First-principles data

Q: What does DFT-LDA give for GaAl₄P₅ (space group I4̄m2)?
A: The mean atomic volume is 20.1 Å3/atom.

Q: What does Boltzmann equation in PET-MAD, on a structure that the potential relaxed and DFT didn't give for lanthanum scandium gallium garnet (space group Ia3̄d) (temperature: 300)?
A: The directionally averaged lattice contribution to the thermal conductivity at room temperature (MLFF + BTE) is 6.72 W/mK, the MLIP-BTE lattice thermal conductivity κL in the best-conducting direction at room temperature is 6.72 W/mK, the lattice thermal conductivity along the least conductive direction at room temperature (BTE, machine-learned potential) is 6.72 W/mK, the anisotropy factor κ_lat(max)/κ_lat(min) at room temperature from the BTE with MLIP force constants is 1.00, the mean phonon thermal conductivity κph at room temperature for isotopically pure material (Boltzmann transport, machine-learned force field) is 6.73 W/mK and the mean frequency-normalised phonon linewidth at room temperature from MLIP-based Boltzmann transport is 1.51 %.

Q: What does r²SCAN+rVV10 give for Cs₂PaSe₃ (space group C2/m)?
A: The 5p orbital population per Cs atom (occupied states) is 6.0, the mean energy of the filled cesium 5p states measured from the valence band edge is -9.40 eV, the 6d orbital population per Pa atom (occupied states) is 2.3, the 5f orbital population per Pa atom (occupied states) is 1.8, the mean energy of the filled protactinium 5f states measured from the valence band edge is -0.90 eV and the 4p orbital population per Se atom (occupied states) is 4.8.

Task: estimate the r²SCAN with HSE06 band edges result for O on P's site in BeSnP2 (space group I-42d) (in the growth that favours it most) (remark: further charges may be stable).
Answer: formation energy (EF = Eg/2) 3.31 eV

Q: What does DFT (r2SCAN) give for PdPt₆Ge (space group Fmmm)?
A: The average imaginary part of the interband relative permittivity (800–2500 nm) is 71.

Task: estimate the DFT (r2SCAN) result for V₃SiC (space group Cmcm).
Answer: calculated band gap 0.00 eV

Q: What does DFT (r2SCAN) give for Y₂TiN₃ (space group P6₃/mmc)?
A: The root-mean-square Fermi speed ⟨v_F²⟩^(1/2) is 4.96 10⁵ m/s, the unscreened plasma frequency along a is 4.27 eV, the ħω_p,b is 4.27 eV and the plasma frequency ωp along c is 1.03 eV.

Q: What does r²SCAN+rVV10 give for NaScO₂(101̄1) with a Ta₂B(211) overlayer?
A: The shortest nearest-neighbour distance across the interface is 2.03 Å and the interfacial dipole shift is 3.14 eV.

Q: What does DFT (r2SCAN) give for SrYZn10 (space group Pmmm)?
A: The nearest-neighbour spacing d(Zn–Zn) is 2.57 Å, the nearest-neighbour bond length d(Y–Zn) is 3.05 Å and the nearest-neighbour bond length d(Sr–Zn) is 3.13 Å.

Task: estimate the B3LYP result for CsTa3O6(SeO3)2 (space group P-3m1).
Answer: formation energy -2.33 eV per atom

Task: estimate the DFT (r2SCAN) result for Y6C2N (space group C2/m).
Answer: density of states within about 0.2 eV of the Fermi energy 0.676 states/eV per atom

Q: What does hybrid DFT (HSE06) give for Cl on C's site next to Ga on Si's site in 4H-SiC (space group P63mc) (remark: shallow levels aren't counted)?
A: The most positive stable net charge is 2 e and the minimum stable defect charge q is -2 e.

Task: estimate the PET-OMat-S (machine-learned potential) result for Mg₃ZnIn₂ (space group P4/mmm) (remark: doubtful: it relaxed to a cell whose proportions differ from the given one's by over 8%; without LO-TO splitting).
Answer: highest-frequency Γ mode without LO–TO splitting 194 1/cm

Task: estimate the DFT (r2SCAN) result for SrZr₅O₁₁ (space group P2₁/c).
Answer: magnetization M 0.00 Bohr magnetons per atom

Task: estimate the GFN1-xTB (tight binding) result for SC16 gallium(III) arsenide.
Answer: wavenumber of the lowest-lying optical phonon at the Brillouin zone centre (negative if imaginary) 52.50 1/cm

Task: estimate the HSE06 + SOC result for the AlAs–AlₓGa₁₋ₓAs (x = 0.4375) heterointerface on In₀.₁₈₇₅Al₀.₈₁₂₅As(001).
Answer: Ec(second layer) - Ec(first layer) 0.168 eV, Ev(first layer) - Ev(second layer) -0.341 eV, calculated Eg(first layer) 1.874 eV and calculated Eg(second layer) 1.701 eV

Task: estimate the r²SCAN+U result for LuCu₂ScO₄ (space group P3̄m1).
Answer: G 42 GPa and tensile modulus 114 GPa

Q: What does DFT (r2SCAN) give for a random mixed crystal of GaₓAs₁₋ₓP (x = 0.867) (space group F4̄3m) (remark: The cell didn't keep the structure that is given, since it was strained by 5%, so its values are those of a distorted form)?
A: The average Ga–P bond length is 2.37 Å and the average As–P bond length is 2.50 Å.

Q: What does DFT (r2SCAN) give for SrY₃Al₈ (space group P3m1)?
A: The CIELAB lightness L* is 80, the a* coordinate in CIELAB color space is 1, the CIELAB yellow-blue coordinate b* is 0.00 and the colour coordinate C* (CIELAB) is 1.

Q: What does r²SCAN + SOC give for conduction electrons in Ru₂HfSi (space group Fm3̄m) (remark: The undoped crystal's own electrons and holes change the coefficient by 10 μV/K or more up to 10¹⁸ per cm³ at 300 K, up to 10¹⁹ at 600 K and up to 10²⁰ at 900 K, and the second set's often at heavier doping and lower temperature too. Those values, of which some even have their sign reversed, hang on the gap, and on giving electrons and holes the same relaxation time. HSE06 gives these bands a gap of 0.80 eV)?
A: The maximum PF/τ at room temperature is 39 ×10¹⁰ W/(m K² s), the maximum PF/τ at 600 K is 82 ×10¹⁰ W/(m K² s) and the maximum PF/τ at 900 K is 110 ×10¹⁰ W/(m K² s).

Q: What does r²SCAN+rVV10 give for Cu(111) in contact with Ta₂C(011̄2)?
A: The interface separation energy is 3.44 J/m2, the W_adh (upper limit 2 × metal surface energy) is 3.44 J/m2, the contact angle is 31 degrees and the equilibrium interface separation deq is 1.80 Å.

Q: What does r²SCAN+rVV10 give for KNaMg2H2F4 (space group Immm)?
A: The calculated density is 2.65 g cm⁻³, the ΔE vs. competing phases is 32 meV per atom and the cohesive energy per atom is 3.87 eV per atom.

Task: estimate the DFT-LDA result for CaGe2O5 (space group P-1) (at 12 GPa).
Answer: calculated band gap 3.25 eV

Q: What does DFT (r2SCAN) give for Ca2BeSi3 (space group P6/mmm)?
A: The bulk modulus B0 is 70 GPa.

Task: estimate the DFT (r2SCAN) result for Na₃LiTi₂O₆ (space group C2/m).
Answer: distance to the convex hull 0.0 meV per atom, cohesive energy per atom 5.32 eV per atom and calculated density 3.58 g cm⁻³

Q: What does DFT (PBEsol) give for ScIr₂Ga (space group Fm3̄m) (ε_biax = +2% in the (110) plane)?
A: The density of states within about 0.2 eV of the Fermi energy is 0.149 states/eV per atom, the elastic strain energy is 13.14 meV per atom, the average in-plane normal stress (+ tensile, − compressive) is 6.768 GPa and the mean carrier speed at the Fermi energy is 4.115 10⁵ m/s.

Q: What does DFT (r2SCAN) give for TaPdSi (space group Pnma)?
A: The G is 89.4 GPa, the tensile modulus is 236 GPa, the Poisson's coefficient ν is 0.32, the calculated density is 11.7 g cm⁻³, the bulk modulus of elasticity is 220 GPa and the elastic anisotropy (universal index) is 0.53.

Task: estimate the DFT (r2SCAN) result for RhIn₃ (space group Cmcm).
Answer: position of the reflectivity dip 610 nm and dip reflectance 53 %

Q: What does DFT (r2SCAN) give for Mn2Co2Ir2GaAl (space group P-4m2)?
A: The formation energy is -0.50 eV per atom.

Q: What does DFT (r2SCAN) give for CuAgAu₂ (space group I4/mmm)?
A: The R(450 nm) is 43 %, the R(550 nm) is 65 %, the R(633 nm) is 82 % and the R(650 nm) is 86 %.

Task: estimate the DFT (PBEsol) result for PtPdNi₂Si₂ (space group P4mm) (uniaxially strained by +1.6% along [001]).
Answer: density of states within about 0.2 eV of the Fermi energy 0.173 states/eV per atom, intraband plasma frequency ωp (isotropic average) 3.546 eV, basal-plane Drude plasma energy ħω_p 3.719 eV, intraband plasma frequency ωp (E ∥ c) 3.172 eV, bulk resistivity × MFP, directional mean 26.61 10⁻¹⁶ Ω m² and bulk resistivity × MFP, basal plane 24.20 10⁻¹⁶ Ω m²

Q: What does r²SCAN+rVV10 give for Mo substituting for V in B2 VRu (space group Pm-3m) (1 in 16)?
A: The energy of substitution is 0.98 eV.